DFT results

Formula  Functional  Remark  Result
crystalline HfMoC2 on amorphous HfO2, with 2 interfacial O atoms per nm²  r2SCAN with HSE06 band edges  a learned potential made the glass; doubtful  EF − Ev at the interface 4.089 eV
Ti3Hf on amorphous SiO2  r2SCAN with HSE06 band edges  a learned potential made the glass; doubtful  EF − Ev at the interface 5.545 eV
crystalline Hf3TaN4 on amorphous HfO2  r2SCAN with HSE06 band edges  a learned potential made the glass; doubtful  EF − Ev at the interface 3.511 eV
AuBi on amorphous Al2O3  r2SCAN with HSE06 band edges  a learned potential made the glass; doubtful  EF − Ev at the interface 4.01 eV
amorphous Ca0.7Hf0.3O1.3 on GaN  r2SCAN with hybrid band edges  a learned potential made the glass  valence band offset (VBO, barrier for holes) 0.791 eV
Ir3Si (001)/Bi2GeTe4 (0001) stack  r2SCAN+rVV10 with HSE06 band edges  this method failed a lab check: a barrier's change between two metals on one substrate  EF − Ev at the interface 0.648 eV
film of amorphous Al0.7Y0.3O1.5 on GaN  r2SCAN with hybrid band edges  a learned potential made the glass  valence band offset (VBO, barrier for holes) 1.381 eV
largely disordered Cr3Tl on amorphous Al2O3 with 7 O/nm² between them  r2SCAN with HSE06 band edges  a learned potential made the glass; doubtful  EF − Ev at the interface 3.89 eV
film of amorphous Zr0.1Ti0.9O2 on GaSb  r2SCAN with hybrid band edges  a learned potential made the glass; this method failed its lab check  valence band offset (VBO, barrier for holes) 3.571 eV
film of amorphous Si0.6Zn0.4O0.97N0.42 on GaN  r2SCAN with hybrid band edges  a learned potential made the glass  valence band offset (VBO, barrier for holes) -0.089 eV
crystalline HfTaN2 on amorphous HfO2, with 4.5 interfacial O atoms per nm²  r2SCAN with HSE06 band edges  a learned potential made the glass; doubtful  EF − Ev at the interface 3.626 eV
amorphous Si0.9Mg0.1O1.9 on 4H-SiC  r2SCAN with hybrid band edges  a learned potential made the glass  valence band offset (VBO, barrier for holes) 2.784 eV
film of amorphous Si0.6Al0.4O1.1N0.47 on GaN  r2SCAN with hybrid band edges  a learned potential made the glass  valence band offset (VBO, barrier for holes) 0.347 eV
film of amorphous In2O3 on GaN  r2SCAN with hybrid band edges  a learned potential made the glass  valence band offset (VBO, barrier for holes) 1.08 eV
TaV on amorphous SiO2  r2SCAN with HSE06 band edges  a learned potential made the glass; doubtful  EF − Ev at the interface 5.081 eV
MgW on amorphous Al2O3  r2SCAN with HSE06 band edges  a learned potential made the glass; doubtful  EF − Ev at the interface 5.003 eV
crystalline HfTa on amorphous HfO2 with 7 O/nm² between them  r2SCAN with HSE06 band edges  a learned potential made the glass; doubtful  EF − Ev at the interface 4.223 eV
crystalline Zn3Ni on amorphous HfO2, with 2 interfacial O atoms per nm²  r2SCAN with HSE06 band edges  a learned potential made the glass; doubtful  EF − Ev at the interface 3.541 eV
amorphous Hf0.8Zn0.2O1.8 on GaN  r2SCAN with hybrid band edges  a learned potential made the glass  valence band offset (VBO, barrier for holes) 0.927 eV
film of amorphous Zr0.4Ge0.6O2 on GaN  r2SCAN with hybrid band edges  a learned potential made the glass  valence band offset (VBO, barrier for holes) 1.667 eV
NiRe on amorphous ZrO2  r2SCAN with HSE06 band edges  a learned potential made the glass; doubtful  EF − Ev at the interface 3.549 eV
crystalline TaN on amorphous HfSiO4, with 2 interfacial O atoms per nm²  r2SCAN with HSE06 band edges  a learned potential made the glass; doubtful  EF − Ev at the interface 3.137 eV
Au on amorphous ZrO2  r2SCAN with HSE06 band edges  a learned potential made the glass; doubtful  EF − Ev at the interface 3.007 eV
amorphous Hf0.6Ga0.4O1.54N0.17 on GaN  r2SCAN with hybrid band edges  a learned potential made the glass  valence band offset (VBO, barrier for holes) 0.491 eV
crystalline HfNbN2 on amorphous Al2O3, with 4.5 interfacial O atoms per nm²  r2SCAN with HSE06 band edges  a learned potential made the glass; doubtful  EF − Ev at the interface 3.526 eV
amorphous Zr0.9Ti0.1O2 on 4H-SiC  r2SCAN with hybrid band edges  a learned potential made the glass  valence band offset (VBO, barrier for holes) 2.034 eV
crystalline Hf3NbN4 on amorphous ZrO2  r2SCAN with HSE06 band edges  a learned potential made the glass; doubtful  EF − Ev at the interface 4.301 eV
largely disordered Cd3Ca on amorphous Al2O3, with 2 interfacial O atoms per nm²  r2SCAN with HSE06 band edges  a learned potential made the glass; doubtful  EF − Ev at the interface 4.526 eV
amorphous Ti0.8Ga0.2O1.63N0.18 on 4H-SiC  r2SCAN with hybrid band edges  a learned potential made the glass  valence band offset (VBO, barrier for holes) 1.616 eV
film of amorphous Ga0.6Sc0.4O1.5 on GaN  r2SCAN with hybrid band edges  a learned potential made the glass  valence band offset (VBO, barrier for holes) 1.173 eV
crystalline Ta3TiN4 on amorphous Al2O3 with 2 O/nm² between them  r2SCAN with HSE06 band edges  a learned potential made the glass; doubtful  EF − Ev at the interface 2.392 eV
crystalline Nb3ZrN4 on amorphous HfO2, with 4.5 interfacial O atoms per nm²  r2SCAN with HSE06 band edges  a learned potential made the glass; doubtful  EF − Ev at the interface 3.085 eV